Computed values

formula & symmetry & theory & result \\
\hline
YCu$_8$Zn$_4$ & #139 & r2SCAN & closest Zn–Zn contact distance 2.42 Å; closest Cu–Cu contact distance 2.44 Å; shortest Cu–Zn bond length 2.46 Å; shortest Y–Cu bond length 3.05 Å \\
Pt$_2$AuGe$_4$ & #12 & r2SCAN & shortest Pt–Ge bond length 2.50 Å; shortest Au–Ge bond length 2.62 Å \\
MgNi$_2$Ge & #63 & r2SCAN & shortest Ni–Ge bond length 2.34 Å; shortest Mg–Ni bond length 2.70 Å \\
YZn$_{12}$ & #139 & r2SCAN & closest Zn–Zn contact distance 2.55 Å; shortest Y–Zn bond length 3.11 Å \\
C$_3$H$_{10}$Cd$_2$N$_2$Se$_2$ & #36 & r²SCAN+rVV10 & shortest N–H bond length 1.02 Å; shortest H–C bond length 1.10 Å; shortest N–Cd bond length 2.34 Å; shortest H–Se bond length 2.53 Å \\
V2CoPd9 & P4/mmm & r2SCAN & shortest V–Pd bond length 2.68 Å; shortest Co–Pd bond length 2.73 Å; closest Pd–Pd contact distance 2.73 Å \\
C4H14Al2N2O10P2 & P21/c & r²SCAN+rVV10 & shortest H–O bond length 0.96 Å; shortest N–H bond length 1.05 Å; shortest H–C bond length 1.09 Å; shortest P–O bond length 1.52 Å; shortest Al–O bond length 1.79 Å \\
K$_2$CuAsCl$_6$ & #5 & r²SCAN+rVV10 & shortest Cu–Cl bond length 2.29 Å; shortest As–Cl bond length 2.36 Å; shortest K–Cl bond length 3.15 Å \\